First-principles data

At the SevenNet-l3i5 (machine-learned potential) level, ZrTiF6 (Fm-3m) (remark: not the ground state) shows a unit cell volume of 558.9 Å³ and a number of formula units Z of 4.
According to MACE-MPA-0 (machine-learned potential), NiMoP2 (P6_3/mmc) has a unit cell volume (Z = 2) of 106.4 Å³.
According to PBE+rVV10L, Sr2HfTiO6 (P4mm) has a unit cell volume of 131.5 Å³ and a number of formula units Z of 1.
According to r2SCAN+U, Rb2VCl4F (P4/mmm) has a unit cell volume of 226.6 Å³ and a number of atoms in the cell of 8.
At the revTPSS level, beryllium telluride (F-43m) shows a unit cell volume of 180.6 Å³, a number of formula units Z of 4 and a volume per atom of 22.57 Å³.
At the r2SCAN level, RbThF5 (P2_1/c) shows a unit cell volume (28 atoms) of 454.2 Å³.
According to r2SCAN, HfZr2Zn3 (P4/mmm) has a unit cell volume (Z = 1) of 108.5 Å³.
According to PET-OMat-S (machine-learned potential), GaNiO3 (R-3) (remark: not the ground state) has a unit cell volume (hexagonal axes) of 297.5 Å³ and a number of formula units Z of 6.
At the r2SCAN level, dinickel nitride (P4/mmm) shows a unit cell volume (Z = 1) of 27.99 Å³.
At the r2SCAN0 level, Ba3Mg8Cd(PO4)8 (P-3) shows a unit cell volume (Z = 1) of 727.5 Å³ and a volume per atom of 13.99 Å³.
According to r2SCAN, Ge3Si3As (Pnma) has a unit cell volume of 612.4 Å³, a number of atoms in the cell of 28 and a volume per atom of 21.87 Å³.
At the PBE level, In3Ag5O4 (C2/m) shows a unit cell volume of 488.9 Å³, a number of formula units Z of 2 and a volume per atom of 20.37 Å³.
According to PBEsol, Rb3LaBr6 (C2/m) has a unit cell volume of 834.1 Å³ and a number of atoms in the cell of 20.
At the PET-MAD-S 1.6 (machine-learned potential) level, Pb3Zn2S2Te3 (Imm2) shows a unit cell volume of 679.9 Å³ and a number of formula units Z of 2.
According to MACE-MPA-0 (machine-learned potential), SnSiO3 (R32) has a unit cell volume (hexagonal axes, 30 atoms) of 345.1 Å³.
According to PBE, Li2MgSn (F-43m) has a unit cell volume of 315.0 Å³ and a number of formula units Z of 4.
At the SevenNet-0 (machine-learned potential) level, SiCO4 (P21) shows a unit cell volume (Z = 2) of 133.1 Å³ and a volume per atom of 11.09 Å³.
According to SevenNet-0 (machine-learned potential), RuPtNi2Ge2 (P4mm) has a unit cell volume of 81.25 Å³, a number of atoms in the cell of 6 and a volume per atom of 13.54 Å³.
At the r2SCAN level, K2GeBr6 (Fm-3m) shows a unit cell volume of 1129 Å³, a number of atoms in the cell of 36 and a volume per atom of 31.36 Å³.
According to r2SCANh, SrAlSiH (P3m1) has a unit cell volume (Z = 1) of 76.32 Å³.
According to MACE-MPA-0 (machine-learned potential), NaLaZr2O6 (Amm2) has a unit cell volume (20 atoms) of 292.0 Å³.
According to PET-OMat-S (machine-learned potential), CuHfN2 (I4_1/amd) has a unit cell volume (16 atoms) of 185.2 Å³ and a volume per atom of 11.57 Å³.
At the r2SCAN level, SrNiGa6 (P4/mmm) shows a unit cell volume (8 atoms) of 146.0 Å³ and a volume per atom of 18.25 Å³.
At the MACE-MPA-0+D3(BJ) (machine-learned potential) level, alumotantite (aluminium tantalate) shows a unit cell volume of 244.1 Å³, a number of formula units Z of 4 and a volume per atom of 10.17 Å³.
According to r2SCAN, LaAg5F8 (I-4m2) has a unit cell volume of 427.6 Å³ and a number of formula units Z of 2.
At the r2SCAN level, CsLiMoO4 (F-43m) shows a unit cell volume (28 atoms) of 625.0 Å³ and a volume per atom of 22.32 Å³.
According to PBEsol, Pt2Al3 (P-3m1) has a unit cell volume of 79.40 Å³, a number of formula units Z of 1 and a volume per atom of 15.88 Å³.
According to r2SCAN0, full-Heusler Co2FeGa has a unit cell volume (Z = 4) of 201.3 Å³.
At the WC level, CoTc (P4/mmm) shows a unit cell volume (Z = 1) of 24.00 Å³.
At the r2SCAN level, Y3Sc2InN6 (P3m1) shows a unit cell volume (Z = 1) of 158.5 Å³ and a volume per atom of 13.21 Å³.
According to PBE, ScGa2AlN4 (Cm) has a unit cell volume of 478.5 Å³ and a number of formula units Z of 6.
According to TM, Ga3AlP3N (Pm) (remark: doubtful: the cell isn't fully relaxed) has a unit cell volume (8 atoms) of 138.8 Å³.